DFT results

Within r2SCAN meta-GGA, Sr3Rh2Sn7 (Cmmm) is found to have a L* of 75, an a* coordinate in CIELAB color space of 4, a b* coordinate in CIELAB colour space of 1 and a CIELAB chroma of 4.
CuAuSe4 (P2_1/m) was studied in r2SCAN+SOC (remark: The undoped crystal's own electrons and holes change the coefficient by 10 μV/K or more up to 10¹⁹ per cm³ at 300 K, up to 10²⁰ at 600 K and up to 10²⁰ at 900 K, and the second set's often at heavier doping and lower temperature too. Those values, of which some even have their sign reversed, hang on the gap, and on giving electrons and holes the same relaxation time. r2SCAN usually makes a gap too narrow. HSE06 gives these bands a gap of 0.52 eV), where its Seebeck coefficient α without doping (third most conductive axis, T = 600 K) equals 4 μV/K and its Seebeck coefficient α without doping (third most conductive axis, T = 900 K) equals 29 μV/K.